First-principles data

InGaSb$_2$ (11-20) surface in P3m1, 6.8 Å film | r2SCAN+D4 | surface electron affinity χ 4.37 eV
AgCu$_2$Sn in P-6m2 | DFT-PBE | formation energy 0.16 eV per atom